First-principles data

Na4SnS4 (space group P-421c) was studied in DFT (r2SCAN), where its rms atomic displacement of sodium per Cartesian direction at 0 K equals 0.074 Å, its rms atomic displacement of tin per Cartesian direction at 0 K equals 0.041 Å and its rms atomic displacement of sulfur per Cartesian direction at 0 K equals 0.059 Å.